Computed values

With r2SCAN with independent particles and HSE06's gap, at 589 nm, we obtain for Y3InSe6 (yttrium indium selenide) (Cmc21) a birefringence at 589 nm (if below the direct band gap) of 0.121 and a refractive index at 589 nm (for photon energies below the direct gap) of 2.86.